Ca2Ni6As5 (space group I4/mmm) by DFT (r2SCAN) => shear modulus 45 GPa, Young's modulus 118 GPa
Y3Ni2Ge4 (space group C2/m) by DFT (r2SCAN) => shear modulus 56.4 GPa, Young's modulus 142 GPa, Poisson ratio 0.26, density 6.42 g/cm³, hydrostatic bulk modulus 95.7 GPa, universal anisotropy index 0.21